At the DFT (r2SCAN) level, CuGaRhO4 (space group P4122) (at 300 K) shows a lattice thermal conductivity within one 100 nm grain (a) of 3.1 W/(m K), a lattice thermal conductivity within one 100 nm grain (b) of 3.1 W/(m K) and a lattice thermal conductivity within one 100 nm grain (c) of 2.8 W/(m K).
According to r2SCAN+U, CoFLiO4S (space group P-1) (temp. 300 K) has a lattice thermal conductivity within one 100 nm grain (a) of 2.5 W/(m K), a lattice thermal conductivity within one 100 nm grain (b) of 2.9 W/(m K) and a lattice thermal conductivity within one 100 nm grain (c) of 2.2 W/(m K).
According to r2SCAN+U, F6FeIn (space group R-3) (temp. 600 K) has a lattice thermal conductivity within one 100 nm grain (a) of 2.1 W/(m K), a lattice thermal conductivity within one 100 nm grain (b) of 2.1 W/(m K) and a lattice thermal conductivity within one 100 nm grain (c) of 2.7 W/(m K).
At the DFT (r2SCAN) level, Lu2O5Ti (space group Pnma) (temp. 600 K) shows a lattice thermal conductivity within one 100 nm grain (a) of 2.2 W/(m K), a lattice thermal conductivity within one 100 nm grain (b) of 3.7 W/(m K) and a lattice thermal conductivity within one 100 nm grain (c) of 2.5 W/(m K).
At the r2SCAN+U level, CuMn2(PO4)2 (space group P-1) (at 600 K) shows a lattice thermal conductivity within one 100 nm grain (a) of 3.1 W/(m K), a lattice thermal conductivity within one 100 nm grain (b) of 2.8 W/(m K) and a lattice thermal conductivity within one 100 nm grain (c) of 2.6 W/(m K).
At the r2SCAN+rVV10 level, Bi2Sn2Te5 (space group P-3m1) (temp. 300 K) shows a lattice thermal conductivity within one 100 nm grain (a) of 1.6 W/(m K), a lattice thermal conductivity within one 100 nm grain (b) of 1.6 W/(m K) and a lattice thermal conductivity within one 100 nm grain (c) of 0.53 W/(m K).
At the DFT (r2SCAN) level, phenacite (Be2O4Si) (temp. 600 K) shows a lattice thermal conductivity within one 100 nm grain (a) of 11 W/(m K), a lattice thermal conductivity within one 100 nm grain (b) of 11 W/(m K) and a lattice thermal conductivity within one 100 nm grain (c) of 20 W/(m K).
At the r2SCAN+rVV10 level, AgAlSiSe4 (space group I-4) (at 600 K) shows a lattice thermal conductivity within one 100 nm grain (a) of 0.81 W/(m K), a lattice thermal conductivity within one 100 nm grain (b) of 0.81 W/(m K) and a lattice thermal conductivity within one 100 nm grain (c) of 0.79 W/(m K).
According to r2SCAN+rVV10, MoSSe (space group P-3m1) (temp. 300 K) has a lattice thermal conductivity within one 100 nm grain (a) of 28 W/(m K), a lattice thermal conductivity within one 100 nm grain (b) of 28 W/(m K) and a lattice thermal conductivity within one 100 nm grain (c) of 0.77 W/(m K).
According to DFT (r2SCAN), CaMg2O7Ti2 (space group Cmc21) (temp. 600 K) has a lattice thermal conductivity within one 100 nm grain (a) of 2.3 W/(m K), a lattice thermal conductivity within one 100 nm grain (b) of 2.8 W/(m K) and a lattice thermal conductivity within one 100 nm grain (c) of 2.5 W/(m K).
According to DFT (r2SCAN), CaO3S (space group P21/c) (temp. 600 K) has a lattice thermal conductivity within one 100 nm grain (a) of 1.2 W/(m K), a lattice thermal conductivity within one 100 nm grain (b) of 2.0 W/(m K) and a lattice thermal conductivity within one 100 nm grain (c) of 1.8 W/(m K).
According to DFT (r2SCAN), Cu2HgSSe3Sn (space group Cm) (temp. 300 K) has a lattice thermal conductivity within one 100 nm grain (a) of 1.0 W/(m K), a lattice thermal conductivity within one 100 nm grain (b) of 0.99 W/(m K) and a lattice thermal conductivity within one 100 nm grain (c) of 0.85 W/(m K).